Simulation summary

Formula, Symmetry, Case, Functional, Remark, Result
MgZr2N, R-3m, S_i, r²SCAN, -, binding energy of one added S atom 2.42 eV; volume that one added S atom takes up 7.0 Å³; change of the cell's net moment with one S atom added 0.00 μB
ε-FeSi-type nickel monosilicide, -, S_i, r²SCAN, "for that concentration alone, with the framework broken", binding energy of one added S atom -0.83 eV